First-principles data

At the r2SCAN+U level, NiKAsO4 in R-3 (T/K = 600) shows a median speed (heat carriers along the worst direction) of 2.0 km/s and a median lifetime (heat carriers along the worst direction) of 11 ps.
At the HSE06 level, PtAcP in P6_3/mmc shows a calculated band gap of 0.00 eV.
According to r2SCAN, Sn4Pd4Sr in I4/m has a quadrupole coupling size (Pd) of 60.3 MHz, a highest NQR line (Pd) of 16.6 MHz, a field gradient Vzz (Sn) of -6.10 ×10²¹ V/m² and a field gradient's asymmetry (Sn) of 0.74.
At the r2SCAN + SOC level, MnRb2Cl4 in I4/mmm shows a magnetic anisotropy constant of 0.018 MJ/m³ and a magnetic anisotropy energy of 0.022 meV per magnetic atom.
According to r2SCAN, wurtz-stannite CdAg2SiS4 (T/K = 300) has a cubic forces at classical thermal displacements percent of harmonic of 21, a four phonon percent of heat carrying phonons scattering of 24 and a tunnelling percent of conductivity of 19.
According to r2SCAN+rVV10, Cm AlGa3N4(010) [wurtzite (11-20)] on R-3c LaAlO3(01-12) has a shortest distance across of 1.79 Å.
At the r2SCAN level, Ac3YRb4O8 in R-3m shows an electrons per atom (filled shells, Rb 4p) of 5.9, a band centre from the valence band top (filled shells, Rb 4p) of -10.42 eV, an electrons per atom (filled shells, Y 4d) of 1.2, a band centre from the valence band top (filled shells, Y 4d) of -1.56 eV, an electrons per atom (filled shells, Ac 6d) of 1.2 and a band centre from the valence band top (filled shells, Ac 6d) of -1.69 eV.
At the r2SCAN level, Au2AsPO8 in C2 (remark: without LO-TO splitting) shows a highest zone-center phonon of 1034 cm⁻¹.